Sb7O6F9 (space group Aem2) by r2SCAN+rVV10 => cell volume per atom 16.3 A^3/atom